Density: theory against experiment

Ge2(SH)2S3 (P-1)
- calculated, r2SCAN+rVV10: 2.71 g/cm³
- experiment: 2.652 g/cm³ (triclinic, single crystal, 173 K, calculated from X-ray cell, X-ray diffraction)

RbAuF4 (I4/mcm)
- calculated, r²SCAN: 5.23 g/cm³
- calculated, PBE0: 4.97 g/cm³
- calculated, GGA-PBE: 4.79 g/cm³
- experiment: 5.25 g/cm³ (KBrF4 type, powder, X-ray density)

antifluorite Mg2Ge (Fm-3m)
- calculated, HSEsol: 3.16 g/cm³
- calculated, GGA-PBEsol: 3.129 g/cm³
- calculated, r²SCAN: 3.12 g/cm³
- experiment: 3.08 g/cm³ (antifluorite)
- experiment: 3099 kg/m³, or 3.099 g/cm³ (antifluorite)

CrB-type YbSi (Cmcm)
- calculated, GGA-PBEsol: 7.479 g/cm³
- calculated, r2SCAN+rVV10: 7.77 g/cm³
- calculated, r²SCAN: 7.67 g/cm³
- experiment: 8.169 g/cm³ (X-ray)

Ba2P2O7 (Pnma)
- calculated, r²SCAN: 4.1 g/cm³
- calculated, r2SCAN+rVV10: 4.17 g/cm³
- experiment: 3.9 g/cm³ (orthorhombic, 293 K)

Nb4AlC3 MAX phase
- calculated, GGA-PBE: 6.935 g/cm³
- calculated, GGA-PBEsol: 7.098 g/cm³
- calculated, r²SCAN: 6.95 g/cm³
- experiment: 7 g/cm³ (413 MAX phase)
- experiment: 6.98 g/cm³
- experiment: 7.09 g/cm³ (413 MAX phase, theoretical density from lattice parameters)

Tl2HgSnS4 (I-42m)
- calculated, r²SCAN: 6.74 g/cm³
- calculated, r2SCAN+rVV10: 6.98 g/cm³
- calculated, HSE: 6.63 g/cm³
- experiment: 6.876 g/cm³ (tetragonal, calculated from X-ray cell)

delta-Pu
- calculated, r²SCAN: 17.02 g/cm³
- experiment: 16 g/cm³ (delta, fcc, 298 K, high-temperature phase, value listed for 25 C, 1945 value)
- experiment: 15.92 g/cm³ (δ, ccp, phase stable 590-726 K)
- experiment: 15.7 g/cm³ (δ, polycrystal, earlier, less pure samples, in the phase's high-temperature range, dilatometry)
- experiment: 15.81 g/cm³ (δ)